Computed values

r2SCAN+U run on BaSr2MnO5 (I4/mcm) finished: Pugh ratio (K/G) = 1.71, compressional wave velocity = 5.46 km s⁻¹, vt = 3.13 km s⁻¹, Debye velocity = 3.47 km s⁻¹, θ_Debye = 416 K, minimum lattice thermal conductivity κ_min = 1.1 W/(m·K)